{"compound": "Ba2TmInSe5", "space_group": "Cmc21", "method": "r2SCAN+rVV10 shifted to the HSE06 gap", "remark": "4f levels left out", "theoretical absorption edge offset above Eg [eV]": 0.12, "energy at which direct absorption first reaches 10 per micrometre [eV]": 3.48, "linear absorption coefficient (direct transitions, 589 nm) [per μm]": 0.24, "ideal solar cell efficiency for a 0.5 μm thick absorber with direct absorption only [%]": 17.4}
{"compound": "spinel Ga2O4Zn", "space_group": "Fd-3m", "method": "revTPSS", "elastic stiffness coefficient c33 [GPa]": 248, "elastic stiffness coefficient c44 [GPa]": 104, "elastic stiffness coefficient c66 [GPa]": 104}
{"compound": "O12P3TaZr", "space_group": "R3c", "method": "r2SCAN meta-GGA", "√⟨u²⟩ per Cartesian component for Zr at 298 K [Å]": 0.069, "√⟨u²⟩ per Cartesian component for Ta at 298 K [Å]": 0.063, "√⟨u²⟩ per Cartesian component for P at 298 K [Å]": 0.075, "√⟨u²⟩ per Cartesian component for O at 298 K [Å]": 0.121}
{"compound": "Cr7V", "space_group": "I4/mmm", "method": "r2SCAN meta-GGA", "remark": "doubtful: the reference from which the result counts may be unsound", "E_f [eV/atom]": 0.19}
{"compound": "PSe2(12-1) surface", "space_group": "P2_1", "method": "r2SCAN+rVV10", "surface energy γ [J/m2]": 0.22}
{"compound": "cubic SrTiO3(110) covered by cubic Pd(110), lattice match 2", "method": "r2SCAN+rVV10 with HSE06 band edges", "remark": "this method failed a lab check: a barrier's change between two metals on one substrate", "φBn [eV]": 0.695, "φBp [eV]": 2.64}
{"compound": "Ag2Sn3Te4", "space_group": "C2/m", "method": "r2SCAN+rVV10", "Ag-projected ⟨ωph⟩ [1/cm]": 80, "Sn-projected ⟨ωph⟩ [1/cm]": 69, "Te-projected ⟨ωph⟩ [1/cm]": 89}
{"compound": "NbVMo", "space_group": "I4mm", "method": "r2SCAN meta-GGA", "density of states at the Fermi level [per eV per atom]": 1.00}
{"compound": "CsF6KSn", "space_group": "P312", "method": "r2SCAN meta-GGA", "electron effective mass in the ab plane [mₑ]": 0.71, "me* along c [mₑ]": 0.72}
{"compound": "Hf2PTe", "space_group": "P6_3/mmc", "method": "r2SCAN meta-GGA", "mean Hf Bader volume [Å3]": 14.5, "mean P Bader volume [Å3]": 22.8, "mean Te Bader volume [Å3]": 31.8}
{"compound": "TlCdInBr4", "space_group": "P21/m", "method": "r2SCAN+rVV10", "E above hull [meV per atom]": 70, "atomisation energy per atom [eV/atom]": 2.63, "ρ [g/cm³]": 5.33, "E_form (SOC) [eV/atom]": -0.850}
{"compound": "BiF6HgRb", "space_group": "P312", "method": "r2SCAN meta-GGA", "magnitude of e²qQ/h at the Bi site [MHz]": 111, "highest pure quadrupole resonance frequency of bismuth [MHz]": 18.5, "principal EFG component Vzz at the F site [×10²¹ V/m²]": 6.16, "F-site field-gradient asymmetry parameter": 0.79}
{"compound": "Cu3HgZn2GaSiTe8", "space_group": "P222", "method": "perturbation theory (r2SCAN)", "ε_inf specified in the AMSET settings": 11.2}
{"compound": "GexCd1−xSe (x = 0.875)", "space_group": "Pnma", "system": "random alloy", "method": "HSE06 hybrid DFT", "remark": "The cell didn't keep the structure that is given, since its atoms moved up to 1.0 Å from their sites, the atoms of one kind of site moved 0.71 Å together and it was strained by 10%, so its values are those of a distorted form", "theoretical band-gap energy (incl. SOC) [eV]": 1.17}
{"compound": "interface of GaAs1−xPx (x = 0.0625) with InxAl1−xP (x = 0.4375), strained to GaAs (001)", "method": "HSE06 with spin–orbit coupling", "valence band step from In0.4375Al0.5625P to GaAs0.9375P0.0625 [eV]": 0.784, "theoretical bandgap of GaAs0.9375P0.0625 [eV]": 1.354, "theoretical bandgap of In0.4375Al0.5625P [eV]": 2.177}
{"compound": "CdCsH5Rb2", "space_group": "I4/mcm", "method": "HSE06 hybrid DFT", "theoretical smallest direct gap [eV]": 3.78, "theoretical band-gap energy (incl. SOC) [eV]": 3.78}